Computed values

Q: What does r2SCAN+rVV10 with HSE06 band edges give for a H interstitial (H_i) in rock-salt CaSe (#225) (in the growth regime where the defect forms most readily)?
A: The formation energy (E_F = E_g/2) is 2.25 eV.

Q: What does DFT-r2SCAN give for Mg7Zn3 (P63mc)?
A: The density of electronic states at ε_F is 0.31 per eV per atom.